At the HSE06 + spin-orbit coupling level, AlSb/InAs on InAs(110) shows a conduction band discontinuity ΔE_c (positive if higher in InAs) of -1.34 eV, a valence band discontinuity ΔE_v (positive if higher in AlSb) of 0.277 eV, a calculated band gap of AlSb of 1.36 eV and a calculated band gap of InAs of 0.300 eV. Experimentally, the interface of AlSb with InAs has a conduction band offset of 1.35 eV (AlSb's edge is the higher, 300 K) and a valence band offset of 0.18 eV (AlSb's edge is the higher, (001) face). At the r2SCAN+rVV10 level, SrSnF4 in P4/nmm shows a volume of 15.3 Å^3/atom. At the HSE06 level, ZrGeF6 in P2/c shows an ion-clamped dielectric constant of 2.76, an index of refraction of 1.66, a linear birefringence of 0.088, a reflectivity below the band gap of 0.062 and an optical polarizability of 9.18 Å³ per formula unit. At the r2SCAN level, K5SnBi3 in P21/c shows a r2SCAN band gap without spin-orbit coupling of 0.36 eV.